r²SCAN run on ordered Ga1.5Al0.5O3 (space group R-3), (01-12) surface plane, terminated by 2 O over GaAl, 2 O and 2 Ga finished: change in distance of the outermost O atoms from the slab midplane on relaxation = 0.14 Å
r²SCAN run on Mg9Ca2Ba (space group R-3m), (10-11) surface plane, terminated by half a layer of Ba over Mg finished: change in distance of the outermost Ba atoms from the slab midplane on relaxation = -0.12 Å
r²SCAN run on Gd3AlO6 (space group Cmc21), (110) surface, ending in O over Gd, O and Al finished: change in distance of the outermost O atoms from the slab midplane on relaxation = -0.25 Å
r²SCAN run on Al3Pt5 (space group Pbam), (010) surface plane, terminated by Pt over Al finished: change in distance of the outermost Pt atoms from the slab midplane on relaxation = -0.21 Å
r²SCAN run on Sn2Co3 (space group Pnma), (100) surface plane, terminated by Sn over Co finished: change in distance of the outermost Sn atoms from the slab midplane on relaxation = 0.06 Å
r²SCAN run on BaSnO2 (space group P21/c), (001) surface, ending in O over Ba2Sn2O2 finished: change in distance of the outermost O atoms from the slab midplane on relaxation = -0.27 Å
r²SCAN run on InAuSr (space group Pnma), (100) surface plane, terminated by Sr over In finished: change in distance of the outermost Sr atoms from the slab midplane on relaxation = -0.18 Å
r²SCAN+rVV10 run on Ba2O (space group P4/nmm), (100) surface plane, terminated by Ba2O over Ba2O finished: change in distance of the outermost Ba atoms from the slab midplane on relaxation = 0.08 Å, change in distance of the outermost O atoms from the slab midplane on relaxation = -0.20 Å
r²SCAN run on Sc3AsP2 (space group P-3m1), (10-10) surface plane, terminated by Sc (out of ScP) over P (out of ScP) and ScAs finished: change in distance of the outermost Sc atoms from the slab midplane on relaxation = -0.47 Å
r²SCAN run on GaCu2RuSc4 (space group R-3m), (10-11) surface plane, terminated by half a layer of Ga over Sc finished: change in distance of the outermost Ga atoms from the slab midplane on relaxation = -0.23 Å
r²SCAN+rVV10 run on ordered Hg0.5Zn0.5Te (space group Pmc21), (010) surface plane, terminated by Te over Zn finished: change in distance of the outermost Te atoms from the slab midplane on relaxation = 0.22 Å
r²SCAN run on CeCsF5 (space group P21/c), (10-1) surface plane, terminated by F (out of 3 F) over F, half a layer of F, 2 F, F, CsCeF3, Cs2Ce2F2, CsCeF3, F, 2 F and 3 F finished: change in distance of the outermost F atoms from the slab midplane on relaxation = 0.47 Å